Computed values

Cu$_3$GaS$_4$ (space group I$\bar{4}$2m, No. 121); r²SCAN; energy above hull 0.0 meV/atom; cohesive energy 3.80 eV/atom; states at Fermi level 0.73 per eV per atom; unenhanced Sommerfeld coefficient 13.84 mJ/(mol K²); density 4.50 g/cm³
BaNiRuGe$_2$ (space group I$\bar{4}$m2, No. 119); r²SCAN; energy above hull 9 meV/atom; cohesive energy 4.67 eV/atom; states at Fermi level 0.27 per eV per atom; unenhanced Sommerfeld coefficient 3.25 mJ/(mol K²); density 7.06 g/cm³
Sr$_3$CaFe$_4$O$_{12}$ (space group P4/mmm, No. 123); r2SCAN+U; energy above hull 13 meV/atom; states at Fermi level 0.11 per eV per atom; unenhanced Sommerfeld coefficient 5.2 mJ/(mol K²); density 5.30 g/cm³
FeRh$_2$Pd (space group P4/mmm, No. 123); r²SCAN; energy above hull 89 meV/atom; cohesive energy 4.96 eV/atom; states at Fermi level 1.16 per eV per atom; unenhanced Sommerfeld coefficient 10.92 mJ/(mol K²); density 11.12 g/cm³
X2-scandium monosilicate (Sc2SiO5); harmonic phonons in HSE06 (as a correction to r2SCAN's); vibrational entropy at 298 K by HSE06 124.8 J/(mol K); harmonic heat capacity at 298 K by HSE06 137.6 J/(mol K); ratio of the lowest phonon gap's upper edge to its lower (1 if there is no gap) by HSE06 1.18; highest phonon at Γ without the LO shift by HSE06 1025 cm⁻¹; most imaginary phonon (negative, or 0 if there is none) by HSE06 0 cm⁻¹; lowest optical phonon at Γ (negative if imaginary) by HSE06 121 cm⁻¹
YHfGa$_3$ (space group Cmcm, No. 63); r²SCAN; energy above hull 47 meV/atom; cohesive energy 4.46 eV/atom; states at Fermi level 0.37 per eV per atom; unenhanced Sommerfeld coefficient 4.35 mJ/(mol K²); density 8.01 g/cm³; formation energy with spin-orbit coupling -0.659 eV/atom
Ga$_2$SiO$_5$ (space group Pnma, No. 62); PET-MAD, harmonic, on a structure that the potential relaxed and DFT didn't; ratio of the lowest phonon gap's upper edge to its lower (1 if there is no gap) by a learned potential 1.03; zero-point energy by a learned potential 83.7 meV per atom; vibrational entropy at 298 K by a learned potential 129.6 J/(mol K)
Sr2STe (space group R-3m); PBEsol; entropy at 298.15 K 160.24 J/(mol K)
Mg8Cd16Zn7MnSe32 (space group I-4), element: Mn; a learned potential, harmonic, at constant volume, without any electrons' part, on a structure that the potential relaxed and DFT didn't; harmonic heat capacity at 298 K by a learned potential 1510 J/(mol K)
VMoNi$_6$ (space group Pmm2, No. 25); r²SCAN; energy above hull 5 meV/atom; cohesive energy 4.91 eV/atom; states at Fermi level 0.75 per eV per atom; unenhanced Sommerfeld coefficient 14.08 mJ/(mol K²); density 9.24 g/cm³
HfZrMoAu (space group P4mm); r²SCAN; energy above hull 12 meV/atom; cohesive energy 5.65 eV/atom; states at Fermi level 0.73 per eV per atom; unenhanced Sommerfeld coefficient 6.92 mJ/(mol K²); density 12.32 g/cm³; formation energy with spin-orbit coupling -0.391 eV/atom
Ho2O2(SO4) (space group C2/c); r2SCAN, harmonic; vibrational entropy at 298 K by r2SCAN 170.1 J/(mol K); highest phonon at Γ without the LO shift by r2SCAN 1181 cm⁻¹; most imaginary phonon (negative, or 0 if there is none) by r2SCAN 0 cm⁻¹; lowest optical phonon at Γ (negative if imaginary) by r2SCAN 77 cm⁻¹; mean phonon frequency by r2SCAN 440 cm⁻¹; zero-point energy by r2SCAN 81.8 meV per atom
lithium decahydrodecaborate (Li$_2$B$_{10}$H$_{10}$) (space group P6$_4$22, No. 181); r²SCAN; vibrational entropy (50 K) 13 J/(mol K); vibrational entropy (100 K) 42 J/(mol K); vibrational entropy (200 K) 103 J/(mol K); vibrational entropy (298 K) 172 J/(mol K); vibrational entropy (600 K) 381 J/(mol K); vibrational entropy (1000 K) 592 J/(mol K)
Ca$_5$Pd$_2$Ga (space group I4/mcm, No. 140); r²SCAN; energy above hull 0.0 meV/atom; cohesive energy 3.24 eV/atom; states at Fermi level 0.27 per eV per atom; unenhanced Sommerfeld coefficient 5.04 mJ/(mol K²); density 3.70 g/cm³
Ba$_2$Sn$_3$Ge (space group Pmm2, No. 25); r²SCAN; energy above hull 103 meV/atom; cohesive energy 3.53 eV/atom; states at Fermi level 0.44 per eV per atom; unenhanced Sommerfeld coefficient 6.18 mJ/(mol K²); density 5.64 g/cm³; formation energy with spin-orbit coupling -0.578 eV/atom
VNi$_3$Al$_2$ (space group P4/mmm, No. 123); r²SCAN; energy above hull 31 meV/atom; cohesive energy 4.79 eV/atom; states at Fermi level 0.51 per eV per atom; unenhanced Sommerfeld coefficient 7.14 mJ/(mol K²); density 6.53 g/cm³
Ca₆AuN₃ (space group P2₁/m, #11); r²SCAN; energy above hull 94 meV/atom; cohesive energy 3.85 eV/atom; states at Fermi level 0.32 per eV per atom; unenhanced Sommerfeld coefficient 7.4 mJ/(mol K²); density 3.84 g/cm³; formation energy with spin-orbit coupling -0.821 eV/atom
CsAg$_2$RuBr$_8$ (space group P$\bar{1}$, No. 2); r2SCAN+rVV10; energy above hull 68 meV/atom; cohesive energy 2.75 eV/atom; states at Fermi level 0.35 per eV per atom; unenhanced Sommerfeld coefficient 9.7 mJ/(mol K²); density 5.13 g/cm³
Fe$_5$Co$_2$ (space group I4/mmm, No. 139); r²SCAN; energy above hull 59 meV/atom; cohesive energy 4.77 eV/atom; states at Fermi level 0.42 per eV per atom; unenhanced Sommerfeld coefficient 6.93 mJ/(mol K²); density 8.19 g/cm³
Sr$_{12}$MgZn$_5$ (space group Immm, No. 71); r²SCAN; energy above hull 25 meV/atom; cohesive energy 1.80 eV/atom; states at Fermi level 0.78 per eV per atom; unenhanced Sommerfeld coefficient 33.3 mJ/(mol K²); density 3.26 g/cm³
Ca$_3$Sn$_5$ (space group Cmcm, No. 63); r²SCAN; energy above hull 47 meV/atom; cohesive energy 3.37 eV/atom; states at Fermi level 0.36 per eV per atom; unenhanced Sommerfeld coefficient 6.80 mJ/(mol K²); density 5.23 g/cm³; formation energy with spin-orbit coupling -0.552 eV/atom
Nb2GaC (space group R3m); PBEsol+DMFT; electronic heat capacity coefficient γ 4.484 mJ/(mol K²)
Ba$_5$(BO$_3$)$_3$F (space group Pnma, No. 62); r²SCAN; vibrational entropy (50 K) 52 J/(mol K); vibrational entropy (100 K) 153 J/(mol K); vibrational entropy (200 K) 320 J/(mol K); vibrational entropy (298 K) 445 J/(mol K); vibrational entropy (600 K) 700 J/(mol K); vibrational entropy (1000 K) 913 J/(mol K)
Ni$_5$Ir (space group P4/mmm, No. 123); r²SCAN; energy above hull 57 meV/atom; cohesive energy 5.01 eV/atom; states at Fermi level 1.19 per eV per atom; unenhanced Sommerfeld coefficient 16.86 mJ/(mol K²); density 11.86 g/cm³; formation energy with spin-orbit coupling 0.045 eV/atom